At the r2SCAN level, Ca2PtAu in P4/mmm shows a cell volume V (Z = 1) of 88.68 Å³. According to r2SCAN+rVV10, Ca2Tb3Te6 in C2/m has a cell volume V of 718.5 Å³ and a number of formula units Z of 2. According to HSE06, Li6Ba4TaNbN8 in C2 has a cell volume V (40 atoms) of 610.1 Å³ and a volume per atom of 15.25 Å³. According to r2SCAN, LiCd2AlO4 in I-42m has a cell volume V of 209.5 Å³ and a number of formula units Z of 2. According to PET-MAD-S 1.6 (machine-learned potential), PdF4 in I4_1md has a cell volume V of 253.2 Å³ and a number of atoms in the cell of 20. According to HSE06, fluorite CaF2 has a cell volume V (Z = 4) of 164.4 Å³. At the r2SCAN level, CaSnO3 in R-3 shows a cell volume V (hexagonal axes, Z = 6) of 401.1 Å³. According to r2SCAN+rVV10, Sr2CuO2Cl in R-3m has a cell volume V (hexagonal axes) of 376.9 Å³ and a number of formula units Z of 3. According to r2SCAN+D3(BJ), As2Se3 in P-3m1 has a cell volume V of 116.1 Å³, a number of formula units Z of 1 and a volume per atom of 23.22 Å³. At the r2SCAN+D3(BJ) level, At in Cmce shows a cell volume V of 363.9 Å³, a number of atoms in the cell of 8 and a volume per atom of 45.49 Å³. At the SevenNet-0+D3(BJ) (machine-learned potential) level, Cs2InAlBrCl5 in I4mm shows a cell volume V of 630.7 Å³ and a number of formula units Z of 2. According to r2SCAN+U, Fe17O18 in P-1 has a cell volume V (Z = 1) of 362.2 Å³. According to r2SCAN+U, Fe4O5 in Cmcm has a cell volume V of 362.9 Å³ and a number of atoms in the cell of 36. At the PET-MAD-S 1.6 (machine-learned potential) level, CsKAgBiBr6 in F-43m shows a cell volume V of 1431 Å³ and a number of formula units Z of 4. According to OFR2, Ti2NbCoIr2Al6 in Amm2 has a cell volume V (24 atoms) of 345.1 Å³. According to PET-OMat-S (machine-learned potential), W6Cu7 in R-3m has a cell volume V (hexagonal axes, 39 atoms) of 527.3 Å³. According to BEEF-vdW, Ti4C2GeCd in P-6m2 has a cell volume V (8 atoms) of 114.9 Å³ and a volume per atom of 14.36 Å³. At the PBEsol level, TaNb3N4 in Imm2 shows a cell volume V of 167.0 Å³ and a number of atoms in the cell of 16. According to PBEsol, Ru6Co8CuAg in P1 has a cell volume V of 192.8 Å³, a number of atoms in the cell of 16 and a volume per atom of 12.05 Å³. According to r2SCAN, Ga4NP2Sb in Pm has a cell volume V of 157.9 Å³ and a number of formula units Z of 1. At the r2SCAN level, K2HOCl in P2_1/m shows a cell volume V (10 atoms) of 209.5 Å³ and a volume per atom of 20.95 Å³. At the rVV10 level, HfSnPt3Se10 in P3m1 shows a cell volume V of 355.0 Å³, a number of formula units Z of 1 and a volume per atom of 23.67 Å³. At the r2SCAN+rVV10 level, MgCd2As2 in P-3m1 shows a cell volume V (Z = 1) of 109.9 Å³. According to SCAN+rVV10, CdSiF6 in Fm-3m has a cell volume V of 472.2 Å³ and a number of formula units Z of 4.